| Compound | Symmetry | Method | Result |
|---|---|---|---|
| BiIrSe | P213 | r2SCAN | unit cell volume 255.4 Å³; number of atoms in the cell 12; volume per atom 21.28 Å³ |
| orthorhombic AgCuNb | Cmme | r2SCAN | conventional cell volume (12 atoms) 188.9 Å³; volume per atom 15.74 Å³ |
| tetragonal Al3As4In | I-42m | r2SCAN | unit cell volume 385.6 Å³; number of formula units Z 2 |
| cubic Cl6CrMnTl | F-43m | r2SCAN | cell volume V 918.4 Å³; number of formula units Z 4 |
| hexagonal La10O3Si8 | P6/mmm | r2SCAN | unit cell volume (21 atoms) 488.7 Å³; volume per atom 23.27 Å³ |
| orthorhombic PbSe3TeZn3 | Pmm2 | r2SCAN | unit-cell volume (Z = 1) 222.6 Å³ |
| orthorhombic Al3N8P5 | Pmm2 | LDA | unit cell volume (Z = 1) 181.0 Å³ |
| C5H4N2Se2 | P21/m | r2SCAN+D3(BJ) | cell volume V 306.3 Å³; number of formula units Z 2; volume per atom 11.78 Å³ |